Simulation summary

Li₂CdMoF₈ in C2/m, monoclinic
functional: r2SCAN+U
conventional cell volume: 296.4 Å³
number of atoms in the cell: 24

MnAg3 in P4/mmm
functional: PET-OMat-S (machine-learned potential)
unit cell volume (Z = 1): 69.48 Å³

PZT 50/50 in P4/mmm, tetragonal
functional: DFT-PBE
unit cell volume (10 atoms): 135.7 Å³

Fr₃NiCl₅ in Cmcm, orthorhombic
functional: r2SCAN+U
unit cell volume: 1297 Å³
number of formula units Z: 4